PBEsol run on Cu2GeTe3 (Cm) finished: unit cell volume (12 atoms) = 314.0 Å³
HSEsol run on BaCdOTe (P63mc) finished: volume of the conventional unit cell = 218.3 Å³, number of formula units Z = 2, volume per atom = 27.29 Å³
PBE run on Cs2AgSbI6 (P4/mmm) finished: unit cell volume = 455.6 Å³, number of formula units Z = 1, volume per atom = 45.56 Å³
LDA run on Sn3Ge4C3 (Cm) finished: unit cell volume (20 atoms) = 339.6 Å³, volume per atom = 16.98 Å³
PBEsol run on Ga3InO6 (Cm) (remark: doubtful) finished: conventional cell volume = 218.8 Å³, number of atoms in the cell = 20
r2SCAN run on Hf3Zr3W4N6S8Cl4F2 (P3) finished: volume of the conventional unit cell = 555.9 Å³, number of formula units Z = 1
r2SCAN run on Au8Zn2Si (Immm) finished: cell volume (22 atoms) = 375.5 Å³
PBEsol run on Co8VS8 (Fm-3m) finished: conventional cell volume (68 atoms) = 940.4 Å³
PBEsol run on Heusler HfPd2Al (Fm-3m) finished: volume of the conventional unit cell (Z = 4) = 255.7 Å³
PBEsol run on Ta2CoAl3 (R-3m) finished: volume of the conventional unit cell (hexagonal axes, 18 atoms) = 259.5 Å³
HSE06 run on PdAu7 (Fm-3m) finished: conventional cell volume (Z = 4) = 550.5 Å³
PBEsol run on Ba2CaSnSeS3 (Pm) finished: unit cell volume = 224.9 Å³, number of formula units Z = 1
PET-OMAD-S (machine-learned potential) run on CdSnP2 (R3m) finished: volume of the conventional unit cell (hexagonal axes, Z = 3) = 302.9 Å³, volume per atom = 25.24 Å³
r2SCAN run on CuHfZr3Ta3O16 (P1) finished: conventional cell volume = 259.7 Å³, number of formula units Z = 1
r2SCAN run on YMg3Pd (P21/m) finished: cell volume = 223.2 Å³, number of atoms in the cell = 10, volume per atom = 22.32 Å³
r2SCAN run on Y3Sc6Tl2PbC3 (P-3m1) finished: cell volume V = 305.9 Å³, number of formula units Z = 1
HSE06 run on ScNi2TaO6 (R3) finished: unit cell volume (hexagonal axes, Z = 3) = 324.6 Å³, volume per atom = 10.82 Å³
MACE-MPA-0 (machine-learned potential) run on In2GaAs2Sb (I-4m2) finished: unit-cell volume (12 atoms) = 357.6 Å³, volume per atom = 29.80 Å³
r2SCAN+D4 run on ordered PBr0.5Cl3.5 (Cm) finished: unit-cell volume = 594.6 Å³, number of atoms in the cell = 20, volume per atom = 29.73 Å³
r2SCAN+U run on NiCoAc2O6 (R-3) finished: cell volume V (hexagonal axes, 30 atoms) = 359.4 Å³
r2SCAN run on ScZr2Se4 (Cmmm) finished: conventional cell volume (Z = 2) = 315.8 Å³, volume per atom = 22.56 Å³
LDA run on InGa2Al3N6 (P31m) finished: unit cell volume (Z = 1) = 135.6 Å³
rVV10 run on MoO2F2 (Pmc21) finished: conventional cell volume (10 atoms) = 202.1 Å³
r2SCAN run on MoCoSi (Ama2) finished: volume of the unit cell = 288.0 Å³, number of formula units Z = 8
r2SCAN+U run on CsVO2 (P212121) finished: volume of the conventional unit cell (16 atoms) = 308.0 Å³
MACE-MPA-0 (machine-learned potential) run on ordered FeSi0.5Ge0.5 (P21) finished: cell volume V (8 atoms) = 93.76 Å³
HSE12s+SOC run on Cs2PtS2 (Immm) finished: cell volume V (10 atoms) = 291.3 Å³, volume per atom = 29.13 Å³
HSE06 run on Mn6SiGeC2 (I-42m) (remark: doubtful: it relaxed to a cell whose proportions differ from the given one's by over 8%) finished: conventional cell volume = 281.0 Å³, number of formula units Z = 2
PBE+D3(BJ) run on VSnS4 (P3m1) finished: volume of the conventional unit cell (Z = 1) = 119.1 Å³
LDA run on KNbS3 (Amm2) finished: volume of the conventional unit cell = 219.8 Å³, number of atoms in the cell = 10
r2SCAN run on AlGa3P3As (Cm) finished: unit cell volume = 334.6 Å³, number of atoms in the cell = 16, volume per atom = 20.91 Å³
HSE06 run on HgGa4P4Te (R3m) finished: cell volume V (hexagonal axes, Z = 3) = 681.8 Å³